As measured, Ti2AlC (P63/mmc) has a Sommerfeld coefficient of 4.6 mJ/(mol K²) (MAX phase, low-temperature heat capacity). Calculations on Ti₂AlC MAX phase with PBEsol+DMFT yield an electronic heat capacity coefficient γ of 3.300 mJ/(mol K²).
With PBEsol+DMFT, we obtain for CrB-type vanadium monoboride (VB) ([010] axis strained uniaxially by -2.4%) an electronic heat capacity coefficient γ of 1.706 mJ/(mol K²).
Calculations on NbGe (Immm, no. 71) ([100] axis strained uniaxially by -0.75%) with PBEsol+DMFT yield an electronic heat capacity coefficient γ of 1.416 mJ/(mol K²).
With PBEsol+DMFT, we obtain for TiZn (P4/mmm, no. 123) an electronic heat capacity coefficient γ of 8.522 mJ/(mol K²).
Calculations on LuNi₄In (F-43m, no. 216) with PBEsol+DMFT yield an electronic heat capacity coefficient γ of 15.810 mJ/(mol K²).
With PBEsol+DMFT, we obtain for Sc₃Pd₂Au (P4/mmm, no. 123) an electronic heat capacity coefficient γ of 10.236 mJ/(mol K²).
Calculations on Fe₇Co (Fmmm, no. 69) with PBEsol+DMFT yield an electronic heat capacity coefficient γ of 65.768 mJ/(mol K²).
With PBEsol+DMFT, we obtain for a (010) film of TiPt2 (about 8 Å thick, with Pd for the outermost Pt) an electronic heat capacity coefficient γ of 9.816 mJ/(mol K²).
Calculations on MoPdNi₂Ge₂ (P4mm, no. 99) with PBEsol+DMFT yield an electronic heat capacity coefficient γ of 11.136 mJ/(mol K²).
With PBEsol+DMFT, we obtain for V₂CP₂ (C2/m, no. 12) an electronic heat capacity coefficient γ of 5.600 mJ/(mol K²).
With PBEsol+DMFT, we obtain for the (001) surface of NbAu2 (I4/mmm) (6.0 Å film) an electronic heat capacity coefficient γ of 12.009 mJ/(mol K²).
With PBEsol+DMFT, we obtain for CuAl2-type Ta₂Ni (I4/mcm, no. 140) an electronic heat capacity coefficient γ of 7.959 mJ/(mol K²).
With PBEsol+DMFT, we obtain for LaVGeN (P4/nmm, no. 129) (with the lattice vectors of LaNiGeN) an electronic heat capacity coefficient γ of 6.340 mJ/(mol K²).
With PBEsol+DMFT, we obtain for Ni₃Sb₂ (Ibam, no. 72) ((001)-plane biaxial strain: +2%) an electronic heat capacity coefficient γ of 6.380 mJ/(mol K²).
Calculations on Fe₃CoMn₂ (C2/m, no. 12) ((001)-plane biaxial strain: -1.6%) with PBEsol+DMFT yield an electronic heat capacity coefficient γ of 43.854 mJ/(mol K²).
Calculations on NbCrB₂ (Pm, no. 6) with PBEsol+DMFT yield an electronic heat capacity coefficient γ of 6.116 mJ/(mol K²).
With PBEsol+DMFT, we obtain for Zr₂NiGa₃ (R-3m, no. 166) (with the lattice vectors of Zr₂AuGa₃) an electronic heat capacity coefficient γ of 16.974 mJ/(mol K²).
With PBEsol+DMFT, we obtain for the (1 1 0) Ir₂CoZn surface (P4mm, no. 99) (film thickness 5.7 Å) an electronic heat capacity coefficient γ of 27.708 mJ/(mol K²).
Calculations on Co₃Pt (I4/mmm, no. 139) ([001] axis strained uniaxially by -3%) with PBEsol+DMFT yield an electronic heat capacity coefficient γ of 57.40 mJ/(mol K²).
Calculations on Mn₃CoSi (P2₁3, no. 198) with PBEsol+DMFT yield an electronic heat capacity coefficient γ of 79.70 mJ/(mol K²).
Calculations on Ca₂Co₄B₄ON (Cmmm, no. 65) ([100] axis strained uniaxially by +2.4%) with PBEsol+DMFT yield an electronic heat capacity coefficient γ of 24.86 mJ/(mol K²).
Calculations on a (110)-cut slab of PdNi₄ (parent-cubic {210} orientation, with a thickness of about 8 Å) with PBEsol+DMFT yield an electronic heat capacity coefficient γ of 121.70 mJ/(mol K²).
With PBEsol+DMFT, we obtain for TiAl3-type VPd₃ ((001)-plane biaxial strain: -1%) an electronic heat capacity coefficient γ of 15.196 mJ/(mol K²).
Calculations on Co₅Ga₃ (Cmmm, no. 65) with PBEsol+DMFT yield an electronic heat capacity coefficient γ of 79.528 mJ/(mol K²).
When SrRuO3 (Pnma) is measured, the Sommerfeld coefficient is 33 mJ/(mol K²). With PBEsol+DMFT, we obtain for orthorhombic SRO (SrRuO3) an electronic heat capacity coefficient γ of 32.675 mJ/(mol K²).
With PBEsol+DMFT, we obtain for Co₂Ni₂AgAl₅ (P2/m, no. 10) (under 6 GPa) an electronic heat capacity coefficient γ of 15.47 mJ/(mol K²).
With PBEsol+DMFT, we obtain for Ti₄S₂Se₅Te (P3m1, no. 156) an electronic heat capacity coefficient γ of 8.16 mJ/(mol K²).
Calculations on HfTi₃Mn₂ (P4/mmm, no. 123) with PBEsol+DMFT yield an electronic heat capacity coefficient γ of 19.746 mJ/(mol K²).
Calculations on Co₄Pt (Immm, no. 71) (with the lattice vectors of Co₄Ni) with PBEsol+DMFT yield an electronic heat capacity coefficient γ of 51.10 mJ/(mol K²).
Calculations on NiAg2Sn2 (P-6m2) (on the lattice of NiCu2Sn2) with PBEsol+DMFT yield an electronic heat capacity coefficient γ of 3.060 mJ/(mol K²).
Calculations on TaTiMn₄B₂ (Amm2, no. 38) ([100] axis strained uniaxially by +0.8%) with PBEsol+DMFT yield an electronic heat capacity coefficient γ of 32.744 mJ/(mol K²).
Calculations on VSeCl (C2/m, no. 12) (with the lattice vectors of VSCl) with PBEsol+DMFT yield an electronic heat capacity coefficient γ of 13.641 mJ/(mol K²).